compound, functional, work of separation [J/m²], shortest distance across [Å], interface dipole [eV]
t-ZrO₂(001)/rhombohedral InBO₃(101̄4) interface, r2SCAN+rVV10, 1.15, 2.11, 0.372